Within MS2, stephanite (Ag₅SbS₄) (remark: it relaxed far from the starting structure) is found to have a formation energy of -0.05 eV/atom. In2 N1 Sc6 (Fm-3m) was studied in r2SCAN meta-GGA, where its interstitial electron count per f.u. equals 0.65. An interstitial Cl atom (Clᵢ) in a-O-Zr-Si (16.7 at.% Zr and 16.7 at.% Si, balance O) was studied in HSE06 hybrid DFT (remark: this method missed its lab check; a learned potential made the glass; only 3 of 6 sites gave a value; often inside a band), where its std. dev. over sites, vertical level vs. VBM, 0 → +1 equals 0.15 eV. ordered Ga₀.₅Al₀.₅ (I4₁/amd) was studied in r2SCAN meta-GGA, where its unscreened plasma frequency equals 12.31 eV, its rms Fermi velocity ⟨v_F²⟩^(1/2) equals 16.2 ×10⁵ m/s, its product of electrical resistivity ρ and carrier mean free path λ equals 5.45 ×10⁻¹⁶ Ω m², its lowest free-carrier plasma energy equals 12.25 eV, its plasma frequency along the direction where it is highest equals 12.42 eV and its product of resistivity and electron mean free path along the most favourable axis equals 5.26 ×10⁻¹⁶ Ω m². Er3 S6 Sm1 (P2₁/m) was studied in r2SCAN meta-GGA (remark: 4f levels left out), where its E_above_hull equals 0.0 meV per atom and its crystal density equals 6.12 g cm⁻³. Ge1 In4 La3 (I4/mcm) was studied in r2SCAN meta-GGA, where its ⟨V_Bader⟩(La) equals 24.9 Å3, its ⟨V_Bader⟩(In) equals 30.5 Å3 and its ⟨V_Bader⟩(Ge) equals 32.8 Å3. Cs2Te3 (Cmc21) was studied in r2SCAN+rVV10, where its elastic constant C44 equals 6.2 GPa, its elastic constant C55 equals 11.2 GPa and its elastic constant C66 equals 9.4 GPa. Within r2SCAN meta-GGA, Ca1 Mo2 O4 (I-4m2) is found to have a net magnetic moment μ of 0.00 μ_B/atom.